First-principles data

Q: What does r²SCAN give for Co2Mo3Fe9 (#38) (at 5 GPa) (remark: doubtful)?
A: The maximum first-shell bond length around molybdenum is 2.910 Å and the ΔV/V_0 is -2.315 %.

Task: estimate the r²SCAN result for Nb4ReMo (Cmmm).
Answer: maximum first-shell bond length around molybdenum 2.769 Å